DFT results

Crystal	Symmetry	Functional	N(E_F) with SOC [per eV per atom]
U6ON5	C2/m	DFT-r2SCAN	0.75